DFT results

* NaCdP [F-43m]: DFT-r2SCAN unit cell volume (12 atoms) 258.6 Å³
* Cu4IBr3 [Amm2]: r2SCAN+rVV10 unit cell volume 379.4 Å³, number of atoms in the cell 16, volume per atom 23.71 Å³
* ZrTiZnSi [#22]: PET-MAD-S 1.6 (machine-learned potential) unit cell volume 262.3 Å³, number of atoms in the cell 16, volume per atom 16.39 Å³
* BaNi<sub>2</sub>Cu [#160]: DFT-r2SCAN unit cell volume (hexagonal axes, Z = 3) 238.4 Å³
* Cu<sub>6</sub>ZrWS<sub>8</sub> [#216]: DFT-r2SCAN unit cell volume 1329 Å³, number of atoms in the cell 64
* TiSnO4 [Cmmm]: DFT-HSE06 unit cell volume 133.9 Å³, number of formula units Z 2
* Os<sub>2</sub>SnB [#59]: DFT-r2SCAN unit cell volume 114.2 Å³, number of atoms in the cell 8
* Cs2AcLaSe3S [Pm]: DFT-HSE06 unit cell volume 293.7 Å³, number of formula units Z 1, volume per atom 36.72 Å³
* Sn2BiAsSe5 [Cmc21]: DFT-r2SCAN unit cell volume (36 atoms) 1072 Å³
* PbGe [P3m1]: PET-OMAD-S (machine-learned potential) unit cell volume 160.2 Å³, number of formula units Z 3
* NbCo<sub>2</sub>Al<sub>3</sub> [#123]: DFT-PBEsol unit cell volume 77.49 Å³, number of formula units Z 1, volume per atom 12.91 Å³
* Ba<sub>3</sub>Cd<sub>2</sub>Zn<sub>4</sub>O<sub>9</sub> [#12]: DFT-r2SCAN unit cell volume (36 atoms) 513.7 Å³, volume per atom 14.27 Å³
* AgLi<sub>5</sub>AlSn [#160]: PET-OMat-S (machine-learned potential) unit cell volume (hexagonal axes, Z = 3) 412.3 Å³
* Li<sub>2</sub>CoTiO<sub>4</sub> [#12]: DFT-PBE unit cell volume 146.8 Å³, number of atoms in the cell 16
* TaF5 [P4/n]: optB88-vdW unit cell volume 161.6 Å³, number of formula units Z 2
* Zr2Cu3Ga4 [Cmce]: DFT-r2SCAN unit cell volume (Z = 4) 554.4 Å³
* Ba<sub>3</sub>Zn<sub>2</sub>O<sub>5</sub> [#5]: DFT-r2SCAN unit cell volume 1060 Å³, number of formula units Z 6
* ordered In<sub>0.2</sub>Al<sub>0.8</sub>P [#82]: DFT-r2SCAN unit cell volume 429.0 Å³, number of atoms in the cell 20
* Si<sub>2</sub>Sb<sub>2</sub>Te<sub>3</sub>S<sub>3</sub> [#1]: r2SCAN+D3(BJ) unit cell volume 282.1 Å³, number of formula units Z 1, volume per atom 28.21 Å³
* HgGeO3 [R32]: DFT-PBEsol unit cell volume (hexagonal axes, 30 atoms) 352.9 Å³, volume per atom 11.76 Å³
* CoTeO4 [P21/c]: DFT-r2SCAN unit cell volume 133.4 Å³, number of formula units Z 2
* CaLaNi2Pb2 [P-3m1]: DFT-HSE06 unit cell volume 137.2 Å³, number of formula units Z 1
* HfZr3Ti [Cmcm]: DFT-r2SCAN unit cell volume 437.8 Å³, number of atoms in the cell 20
* BaCaMg<sub>2</sub> [#123]: DFT-r2SCAN unit cell volume 145.6 Å³, number of formula units Z 1